[TPSS] monoclinic Ni1 Si4 Ti2 Zr1 (#6): unit cell volume = 121.6 Å³, number of atoms in the cell = 8, volume per atom = 15.20 Å³
[LDA] Pt4AuNi5 (P4/mmm) (remark: doubtful): conventional cell volume (Z = 1) = 126.4 Å³, volume per atom = 12.64 Å³
[vdW-DF-cx] tetragonal Hf2 Ni1 (#140): cell volume (Z = 4) = 208.9 Å³
[r²SCAN+D4] MoTeS (P-3m1): conventional cell volume (6 atoms) = 131.0 Å³
[PBEsol] tetragonal ordered AuIn0.5Al1.5 (#115): unit cell volume = 115.7 Å³, number of atoms in the cell = 6
[PBEsol] tetragonal Cr8 Sn1 (#139): cell volume (18 atoms) = 221.6 Å³
[PET-OMAD-S (machine-learned potential)] orthorhombic LuAP (#74): cell volume V = 199.7 Å³, number of formula units Z = 4
[B3LYP] Cu2Sb (P4/nmm): unit cell volume (6 atoms) = 105.2 Å³, volume per atom = 17.53 Å³
[r²SCAN+rVV10] orthorhombic Rh2 Ta3 V1 (#42): unit cell volume (24 atoms) = 389.2 Å³
[HSE06] orthorhombic Ge2 N2 O1 (#36): unit cell volume = 278.0 Å³, number of formula units Z = 4, volume per atom = 13.90 Å³
[PBEsol] MgCdZnTe3 (Cm): volume of the unit cell = 380.6 Å³, number of formula units Z = 2, volume per atom = 31.71 Å³
[PET-MAD-S 1.6 (machine-learned potential)] tetragonal ordered Hf0.5Zr0.5Se2 (#115): volume of the conventional unit cell = 145.4 Å³, number of atoms in the cell = 6
[TM] tetragonal ordered PbSn0.5Ge0.5As2 (#82) (remark: doubtful: it relaxed to a cell whose proportions differ from the given one's by over 8%): volume of the conventional unit cell = 420.9 Å³, number of atoms in the cell = 16
[r2SCAN] K2HfWO6 (Fm-3m): volume of the unit cell = 517.0 Å³, number of atoms in the cell = 40, volume per atom = 12.92 Å³
[LDA] tetragonal ordered PdS0.5Se0.5 (#115): unit cell volume (4 atoms) = 77.15 Å³, volume per atom = 19.29 Å³
[r²SCAN+D4] geikielite (MgTiO3) (R-3): cell volume V (hexagonal axes, 30 atoms) = 304.8 Å³
[r²SCAN+rVV10] tetragonal As2 Ge1 Sr1 (#122): unit cell volume = 421.1 Å³, number of atoms in the cell = 16
[optPBE-vdW] tetragonal Au9 Mn1 Nb2 (#123) (remark: doubtful): unit cell volume = 218.3 Å³, number of atoms in the cell = 12
[r²SCAN+D3(BJ)] Y2Cl2I3Br (P1): cell volume V = 312.0 Å³, number of formula units Z = 1
[PBE] tetragonal Au2 Ge2 Sr1 (#139): cell volume V = 221.5 Å³, number of formula units Z = 2
[rVV10] 2H-WSe2 (P63/mmc): cell volume = 128.3 Å³, number of atoms in the cell = 6
[r2SCAN] Ti3NiN (Cmcm): cell volume V (Z = 4) = 253.4 Å³
[MACE-MPA-0 (machine-learned potential)] tetragonal Fe1 Mn1 O2 (#141) (remark: doubtful: it relaxed to a cell whose proportions differ from the given one's by over 8%): unit cell volume = 183.2 Å³, number of formula units Z = 4
[r2SCAN] tetragonal Cu1 Mo1 Rh2 (#139): unit cell volume (8 atoms) = 109.3 Å³
[r²SCAN+rVV10] CsGd2AlTa2O10 (P21/c): unit cell volume = 430.1 Å³, number of atoms in the cell = 32
[SevenNet-l3i5 (machine-learned potential)] Al2AsSb (P-4m2): conventional cell volume = 108.9 Å³, number of formula units Z = 1
[PET-OMat-S (machine-learned potential)] Sc2InN3 (C2/m): volume of the conventional unit cell = 288.8 Å³, number of formula units Z = 4
[r2SCAN] ordered inverse spinel magnesium gallate (#91): volume of the unit cell = 282.8 Å³, number of formula units Z = 4
[SevenNet-l3i5+D3(BJ) (machine-learned potential)] trigonal magnesium orthosilicate (#164): cell volume V (14 atoms) = 146.9 Å³, volume per atom = 10.49 Å³
[HSE06+D3] kagome CsTi3Bi5: volume of the conventional unit cell = 249.1 Å³, number of atoms in the cell = 9
[HSE06] cubic Ag1 Mg1 P1 (#216): conventional cell volume (12 atoms) = 228.1 Å³
[MS2] tetragonal N2 V1 Zr1 (#123) (remark: doubtful): unit cell volume (4 atoms) = 43.34 Å³